crystal, space group, case, functional, remark, formation energy [eV]
orthorhombic TaNb2WSe8, Imm2, "neutral W-on-Nb antisite defect (W_{Nb}), 24-atom supercell, referenced to the pure elements", vdW-DF, doubtful: it includes the strain energy of another functional's geometry, 1.1
CsRbTeF6, P3, "neutral F vacancy (2-fold site), 27-atom cell, from the pure elements", DFT (r2SCAN), -, 4.2